First-principles data

Calculations on Tutton salt Tl2Mn(SeO4)2·6H2O with r2SCAN+U yield a hole mass (at 2° from a) of 22 m_e.